First-principles data

1. La2ZnPtO6 (P21/c), Zr on La's site: HSE06 transition level above valence band (+1/0) 2.47 eV, transition level below conduction band (+1/0) 0.88 eV, transition level above valence band (0/-1) 2.47 eV, transition level below conduction band (0/-1) 0.87 eV
2. WSb2O6 (P-1), O vacancy, site 2i at 0.31 0.12 0.44, in the growth that favours it most: r²SCAN with HSE06 band edges (remark: further charges may be stable) formation energy with Fermi level at valence band top (charge +2) -2.58 eV, formation energy with Fermi level at valence band top (charge +1) -0.49 eV, formation energy with Fermi level at valence band top (charge 0) 1.38 eV
3. BiNiSc2O6 (R3): r²SCAN+U elastic constant (C15) 6.5 GPa
4. CaLaY2Fe (P4/mmm): r²SCAN states at the Fermi level 0.73 per eV per atom
5. Ba2SiTe4 (P21/m): diffusion Monte Carlo on cohesion (with LDA's fixed nodes) cohesive energy by diffusion Monte Carlo 3.84 eV per atom
6. Ba3BiAs (P21/c): r²SCAN+rVV10 bulk modulus 25 GPa
7. Ni2PtAl3 (Cmmm): r²SCAN volume 13 Å³ per atom
8. Cs3Sn2Br4Cl3 (Immm): r²SCAN+rVV10 mean Bader basin volume (Cs) 41.3 Å³, mean Bader basin volume (Sn) 21.3 Å³, mean Bader basin volume (Br) 43.2 Å³, mean Bader basin volume (Cl) 34.3 Å³
9. ScAl2N3 (I-4m2): PBEsol static dielectric constant 10
10. In2AlAsSe3 (P1): r²SCAN+rVV10 volume 27 Å³ per atom
11. C23H32N4 (P1): r²SCAN+rVV10 mean electron effective mass 17.00 electron masses
12. BaCaAmSbO6 (C2/c): r²SCAN mean Bader basin volume (Ba) 22.0 Å³, mean Bader basin volume (Ca) 13.4 Å³, mean Bader basin volume (Am) 17.3 Å³, mean Bader basin volume (Sb) 9.1 Å³, mean Bader basin volume (O) 14.4 Å³
13. Sn6TeSe3S2 (C2/m): r²SCAN+rVV10 (remark: metallic, and in good metals electrons carry most of the heat) bulk over shear modulus 1.89, longitudinal sound speed 3.41 km/s, transverse sound speed 1.90 km/s, mean sound speed 2.12 km/s, Debye temperature 209 K, minimum lattice thermal conductivity 0.44 W/(m K)
14. Y6Ni2Ag (Immm): r²SCAN resistivity times mean free path along worst axis 44.1 ×10⁻¹⁶ Ω m²
15. TiMo3 (Fm-3m): r²SCAN+rVV10 volume 16 Å³ per atom
16. tin(IV) selenide (Fdd2): HSE06 theoretical band gap 2.4 eV [measured: SnSe2 (phase not stated): band gap = 1.0 eV (single crystal, indirect, forbidden transitions, optical absorption)]
17. Rb3Nb2Br9 (P63/mmc): r²SCAN+rVV10 Curie Weiss temperature 618 K
18. Fr4CdNi3F12 (R-3m): HSE06 sizes of the largest moments within atomic spheres (Ni) 1.76 μB
19. zinc gallium selenide (P-42m), selenium-on-gallium antisite (Se_{Ga}), in the growth limit that most favours this defect: r²SCAN with HSE06 band edges formation energy with Fermi level at valence band top (charge +1) 0.90 eV, formation energy with Fermi level at valence band top (charge 0) 1.73 eV, formation energy with Fermi level at valence band top (charge -1) 3.00 eV, formation energy with Fermi level at valence band top (charge -2) 5.27 eV, formation energy with Fermi level at valence band top (charge -3) 7.46 eV
20. Bi2W4Se5S3Br3Cl3 (P3): HSE06 theoretical least direct gap 1.91 eV
21. glassy Si0.53Al0.47O1.77: r²SCAN+rVV10 (remark: a learned potential made the glass) density 2.54 g/cm³
22. MgScZrN3 (R3m): r²SCAN bulk modulus 187 GPa
23. La5RhSe4 (I4/mmm): r²SCAN+rVV10 colour CIELAB (L*) 56, colour CIELAB (a*) 1, colour CIELAB (b*) -4, colour CIELAB (C*) 4
24. KAu4In6 (P-6m2): r²SCAN reflectance (450 nm) 71 %, reflectance (550 nm) 71 %, reflectance (633 nm) 75 %, reflectance (650 nm) 75 %